Computed values

We ran r2SCAN+rVV10 on Tl3NdY2Se6 (C2/m) (remark: 4f levels left out) and found that its E above hull is 2 meV/atom, its crystal density is 6.69 g cm⁻³ and its ΔEf with SOC is -1.566 eV per atom.
When CSb7 (P2/m) is calculated with r2SCAN+rVV10, the net magnetization is 0.00 μB/atom.
When RbFeMo2O8 (P-3m1) is calculated with HSE06, the calculated band-gap energy is 3.88 eV.
We ran r2SCAN on the Mo2N/InP (110) contact and found that its specific interface energy γi is 1.19 J/m^2.
We ran HSE06 on a (110)-oriented surface of NaCl-type CsF (CsF termination above CsF, from the bulk band edges) and found that its E_vac − E_VBM is 6.79 eV.
When FeAl2Si (P6_3/mmc) is calculated with r2SCAN, the volume per atom is 13.1 A^3/atom.
When CsKMnCl4 (P2_1/m) is calculated with r2SCAN+U+rVV10, the electric field gradient (EFG) Vzz at cesium nuclei is -3.47 ×10²¹ V/m², the EFG asymmetry parameter η at the Cs site is 0.98, the magnitude of the Cs quadrupole coupling constant is 0.288 MHz, the highest pure quadrupole resonance frequency of cesium is 0.055 MHz, the electric field gradient (EFG) Vzz at potassium nuclei is -1.38 ×10²¹ V/m² and the EFG asymmetry parameter η at the K site is 0.72.
We ran PBEsol on Hf5Mo4Fe (P4/mmm) and found that its enthalpy of formation is -0.04 eV per atom.
We ran r2SCAN on ScGa (Pm-3m) and found that its lightness in the CIE L*a*b* color space is 81, its a* value is 1, its yellowness (b*) is 1 and its colour coordinate C* (CIELAB) is 1.
When V6O13 (Fmmm) is calculated with r2SCAN (remark: the magnetic order is undecided), the maximum local magnetic moment is 0.77 μB, the magnetisation μ0M is 0.00 T, the magnitude of the spin polarization at the Fermi level is 0.00 % and the lowest energy among non-FM spin configurations, referenced to FM is -1 meV per magnetic atom.
We ran MACE-MPA-0 (machine-learned potential) on a (101)-oriented surface of LaNi4Ge2 (I4/mcm) (5.2 Å thick layer) and found that its surface energy is 1.20 J/m^2.
We ran r2SCAN on Mg8Pt2Ge (Immm) and found that its reflectance at 450 nm is 58 %, its reflectance at 550 nm is 55 %, its reflectance at 633 nm is 56 % and its reflectance at 650 nm is 58 %.
We ran r2SCAN on Sr2Au4AlSn3 (P-4m2) and found that its bare conduction-electron plasma energy Ep is 5.34 eV, its smallest principal value of unscreened ħω_p is 5.15 eV, its first (lowest) plasmon energy is 12.08 eV, its localised surface plasmon Q factor (−ε1/ε2) for 633 nm light is 0.13, its solar absorptance of an opaque sample is 38 % and its luminous transmittance T_lum for a 10 nm thin film is 28 %.
When Cr on Ga's site in Ga3AlP4 (I-42m) (site 2a at 0 0 0) is calculated with HSE06, the E(0/1+) - E_VBM is 0.38 eV, the E_CBM - E(0/1+) is 1.91 eV, the E(1-/0) - E_VBM is 1.14 eV, the E_CBM - E(1-/0) is 1.15 eV, the E(2-/1-) - E_VBM is 2.15 eV and the E_CBM - E(2-/1-) is 0.14 eV.
When Sr3PbNiO6 (R-3c) is calculated with r2SCAN+U, the vibrational free energy F_vib at T = 50 K is 50 meV/atom, the vibrational free energy F_vib at T = 100 K is 48 meV/atom, the vibrational free energy F_vib at T = 200 K is 36 meV/atom, the vibrational free energy F_vib at T = 298 K is 15 meV/atom, the vibrational free energy F_vib at T = 600 K is -89 meV/atom and the vibrational free energy F_vib at T = 1000 K is -283 meV/atom.
When a F-for-Te substitution in ordered Cd0.75Zn0.25Te (I-42m) is calculated with r2SCAN+rVV10 with HSE06 band edges, the E(1-/1+) - E_VBM is 1.03 eV and the E_CBM - E(1-/1+) is 0.68 eV.